{"compound": "Cu₃Fe₃Sc₅CrO₁₅", "space_group": "#157", "method": "r2SCAN+U+rVV10", "net magnetic moment μ [μ_B/atom]": 0.00}
{"compound": "CoFeP2O7", "space_group": "P1", "method": "r2SCAN+U", "net magnetic moment μ [μ_B/atom]": 0.00}
{"compound": "LiCa₃Ni₈O₁₆", "space_group": "#1", "method": "r2SCAN meta-GGA", "net magnetic moment μ [μ_B/atom]": 0.25}
{"compound": "YMn2Si2", "space_group": "Fmmm", "method": "r2SCAN+SOC", "net magnetic moment μ [μ_B/atom]": 0.90}
{"compound": "Ga5Hf6N10", "space_group": "P3m1", "method": "r2SCAN meta-GGA", "net magnetic moment μ [μ_B/atom]": 0.00}
{"compound": "BaTc(PO₄)₂", "space_group": "#12", "method": "r2SCAN meta-GGA", "net magnetic moment μ [μ_B/atom]": 0.00}
{"compound": "Fe3AlO6", "space_group": "R3", "method": "r2SCAN meta-GGA", "net magnetic moment μ [μ_B/atom]": 0.50}
{"compound": "MnSn₂TaO₈", "space_group": "#71", "method": "r2SCAN meta-GGA", "net magnetic moment μ [μ_B/atom]": 0.33}
{"compound": "Al₂CuInO₅", "space_group": "#156", "method": "HSE06 hybrid DFT", "remark": "doubtful: the k-mesh, or the interpolation on it, may be too coarse", "net magnetic moment μ [μ_B/atom]": 0.01}
{"compound": "W31N48", "space_group": "P-31m", "method": "r2SCAN meta-GGA", "remark": "the magnetic order is undecided", "net magnetic moment μ [μ_B/atom]": 0.01}
{"compound": "Sc₁₂Pt₆In", "space_group": "#204", "method": "r2SCAN meta-GGA", "net magnetic moment μ [μ_B/atom]": 0.07}
{"compound": "MnIn", "space_group": "#221", "method": "PBEsol+SOC", "remark": "not the ground state", "net magnetic moment μ [μ_B/atom]": 0.00}
{"compound": "ZrTi₂CuCd₂", "space_group": "#139", "system": "at the lattice parameters of ZrTi₂CuIn₂", "method": "BEEF-vdW", "remark": "doubtful: the cell isn't fully relaxed", "net magnetic moment μ [μ_B/atom]": 0.12}
{"compound": "MnCoO₄", "space_group": "#12", "system": "ultrathin sheet, 1 ML", "method": "r2SCAN+D3(BJ)", "net magnetic moment μ [μ_B/atom]": 0.67}
{"compound": "Pb₃₁GeSe₃₂", "space_group": "#160", "method": "DFT-LDA", "net magnetic moment μ [μ_B/atom]": 0.00}
{"compound": "marcasite iron ditelluride", "space_group": "#58", "method": "rev-vdW-DF2", "net magnetic moment μ [μ_B/atom]": 0.00}
{"compound": "Y₂In", "space_group": "#63", "method": "r2SCAN meta-GGA", "net magnetic moment μ [μ_B/atom]": 0.00}
{"compound": "Cr4AlGa", "space_group": "P4/mmm", "system": "1 + 1 superlattice", "method": "rSCAN", "net magnetic moment μ [μ_B/atom]": 0.32}
{"compound": "YCrS₃", "space_group": "#62", "method": "r2SCAN+rVV10", "net magnetic moment μ [μ_B/atom]": 0.00}
{"compound": "Tl3Cr2ZrSe6", "space_group": "C2/m", "method": "r2SCAN+rVV10", "net magnetic moment μ [μ_B/atom]": 0.58}
{"compound": "Eu2AgGa7", "space_group": "P-4m2", "method": "r2SCAN meta-GGA", "remark": "the magnetic order is undecided", "net magnetic moment μ [μ_B/atom]": 0.00}
{"compound": "FeNi₃As₂", "space_group": "#2", "method": "r2SCAN meta-GGA", "net magnetic moment μ [μ_B/atom]": 0.00}
{"compound": "ordered Mg₀.₅Hg₀.₅S", "space_group": "#31", "method": "r2SCAN+rVV10", "net magnetic moment μ [μ_B/atom]": 0.00}
{"compound": "Mg2CrPd9", "space_group": "P4/mmm", "method": "r2SCAN meta-GGA", "net magnetic moment μ [μ_B/atom]": 0.00}